Simulation summary

Q: What does DFT (LDA) give for CsI<sub>6</sub>V (F-43m, #216)?
A: The conventional cell volume (Z = 4) is 1198 Å³ and the volume per atom is 37.44 Å³.

Task: estimate the DFT-PBEsol result for Nb6V (C2/m).
Answer: conventional cell volume (Z = 2) 236.1 Å³ and volume per atom 16.87 Å³

Task: estimate the DFT-r2SCAN result for EuH<sub>9</sub>Re (Cmcm, #63).
Answer: conventional cell volume 385.4 Å³, number of atoms in the cell 44 and volume per atom 8.760 Å³

Q: What does PET-OMat-S (machine-learned potential) give for AlInN<sub>2</sub> (P3m1, #156)?
A: The conventional cell volume is 53.00 Å³ and the number of formula units Z is 1.

Q: What does DFT-HSE06 give for Al<sub>3</sub>As<sub>4</sub>GaInP (Cm, #8)?
A: The conventional cell volume is 468.2 Å³ and the number of formula units Z is 2.

Task: estimate the DFT-HSE06 result for ordered BaSr<sub>1.5</sub>Ca<sub>0.5</sub>SiO<sub>5</sub> (Cmcm, #63).
Answer: conventional cell volume 1050 Å³ and number of atoms in the cell 72

Q: What does DFT-PBEsol give for CaClNSr (R3m, #160)?
A: The conventional cell volume (hexagonal axes, Z = 3) is 244.0 Å³ and the volume per atom is 20.34 Å³.

Task: estimate the DFT-r2SCAN result for CdTe<sub>2</sub>Zn (I-42d, #122).
Answer: conventional cell volume 503.1 Å³ and number of formula units Z 4

Task: estimate the PET-MAD-S 1.6+D3(BJ) (machine-learned potential) result for Au2AlGaS4 (I222).
Answer: conventional cell volume 342.9 Å³, number of atoms in the cell 16 and volume per atom 21.43 Å³

Q: What does r2SCAN+U give for MnSeO<sub>3</sub> (manganese selenite) (Ima2, #46)?
A: The conventional cell volume (Z = 4) is 311.0 Å³ and the volume per atom is 15.55 Å³.

Q: What does SevenNet-0 (machine-learned potential) give for In2Al3As3Bi2 (Imm2)?
A: The conventional cell volume is 585.4 Å³ and the number of formula units Z is 2.

Task: estimate the DFT-PBEsol result for LiRu<sub>3</sub>Y<sub>2</sub> (R-3m, #166).
Answer: conventional cell volume (hexagonal axes) 308.3 Å³ and number of formula units Z 3

Q: What does r2SCAN+rVV10 give for ThNI (thorium nitride iodide) (P4/nmm, #129)?
A: The conventional cell volume is 156.3 Å³ and the number of formula units Z is 2.

Q: What does r2SCAN+rVV10 give for Be<sub>2</sub>F<sub>6</sub>KNa (P1, #1)?
A: The conventional cell volume is 135.1 Å³, the number of formula units Z is 1 and the volume per atom is 13.51 Å³.

Q: What does PBE+D3 give for perovskite lanthanum scandate?
A: The conventional cell volume (20 atoms) is 265.2 Å³ and the volume per atom is 13.26 Å³.

Q: What does PET-OMat-S (machine-learned potential) give for InSn2 (I4/mmm) (remark: doubtful: it relaxed to a cell whose proportions differ from the given one's by over 8%)?
A: The conventional cell volume is 168.5 Å³ and the number of atoms in the cell is 6.

Task: estimate the r2SCAN+U result for MnO<sub>2</sub>Zn (I-42d, #122).
Answer: conventional cell volume (16 atoms) 200.2 Å³

Task: estimate the DFT-PBEsol result for AlV<sub>2</sub>Zn (P4/mmm, #123).
Answer: conventional cell volume 54.09 Å³ and number of atoms in the cell 4

Q: What does CHGNet 0.3.0 (machine-learned potential) give for KH (potassium hydride) (Fm-3m, #225)?
A: The conventional cell volume is 191.0 Å³ and the number of atoms in the cell is 8.

Task: estimate the DFT-PBEsol result for AgCoSb<sub>2</sub>Y<sub>2</sub> (R3m, #160).
Answer: conventional cell volume (hexagonal axes, 18 atoms) 400.3 Å³

Task: estimate the DFT-PBE result for AlGaIn₂O₆ (#8).
Answer: conventional cell volume 244.0 Å³ and number of formula units Z 2

Task: estimate the DFT-PBE result for AlAs<sub>3</sub>In<sub>2</sub> (P3m1, #156).
Answer: conventional cell volume 329.5 Å³, number of atoms in the cell 12 and volume per atom 27.46 Å³

Q: What does DFT-r2SCAN give for NbRu<sub>2</sub>Sc (Fm-3m, #225)?
A: The conventional cell volume is 254.6 Å³, the number of atoms in the cell is 16 and the volume per atom is 15.91 Å³.

Q: What does DFT-r2SCAN give for CrF<sub>6</sub>Mg (R-3, #148)?
A: The conventional cell volume (hexagonal axes, Z = 3) is 288.5 Å³ and the volume per atom is 12.02 Å³.

Task: estimate the DFT-HSE06 result for alpha-bismuth niobate.
Answer: conventional cell volume 335.5 Å³ and number of atoms in the cell 24

Q: What does DFT (LDA) give for Ag2AuSn (P3m1)?
A: The conventional cell volume is 73.34 Å³ and the number of formula units Z is 1.

Task: estimate the DFT-PBEsol result for AgNb (Pmma, #51).
Answer: conventional cell volume 67.35 Å³, number of atoms in the cell 4 and volume per atom 16.84 Å³

Task: estimate the SevenNet-l3i5+D3(BJ) (machine-learned potential) result for Al<sub>5</sub>N<sub>6</sub>Sc (R3, #146).
Answer: conventional cell volume (hexagonal axes) 394.0 Å³ and number of atoms in the cell 36

Task: estimate the DFT (LDA) result for O<sub>2</sub>Rb<sub>5</sub>RhTe (P4/mmm, #123).
Answer: conventional cell volume (Z = 1) 279.1 Å³

Q: What does r2SCAN+rVV10 give for Ga<sub>2</sub>La<sub>5</sub>Rh (I4/mcm, #140)?
A: The conventional cell volume (Z = 4) is 901.4 Å³.

Q: What does optB88-vdW give for Hf<sub>2</sub>S<sub>2</sub>SeTe (P3m1, #156)?
A: The conventional cell volume is 149.6 Å³ and the number of formula units Z is 1.

Task: estimate the r2SCAN+rVV10 result for GaBrCl (C2/m).
Answer: conventional cell volume (12 atoms) 346.4 Å³